crystal, space group, method, Y 4d electron count per atom (filled states), Sc 3d electron count per atom (filled states), Se 4p electron count per atom (filled states), occupied Se 4p band center relative to the valence band maximum [eV]
Na3Y2ScSe6, C2/m, r²SCAN+rVV10, 1.8, 1.6, 4.9, -1.81